Simulation summary

Calculations on Ti4Ge3Si [P21/m, monoclinic] with r²SCAN yield a total magnetic moment per formula unit of 0.00 μB.
Calculations on PbMnSc [P63/mmc, hexagonal] with LDA (VWN) (remark: another spin order may be lower) yield a total magnetic moment per formula unit of 2.56 μB.
With vdW-DF-C09, we obtain for NiCo2Rh [Pmm2, orthorhombic] (remark: another spin order may be lower) a total magnetic moment per formula unit of 4.65 μB.
With r²SCAN, we obtain for Ir3MgSc2 [P-3m1, trigonal] a total magnetic moment per formula unit of 0.00 μB.
With PBEsol, we obtain for Ir2KP2 [I4/mmm, tetragonal] a total magnetic moment per formula unit of 0.00 μB.
With r2SCAN+rVV10, we obtain for La3NbS6 [R-3c] a total magnetic moment per formula unit of 0.00 μB.
Calculations on HgV [R-3m, rhombohedral] with WC (remark: not the ground state) yield a total magnetic moment per formula unit of 0.00 μB.
Calculations on ZnB2S4 [I-4, tetragonal] with r2SCAN+rVV10 yield a total magnetic moment per formula unit of 0.00 μB.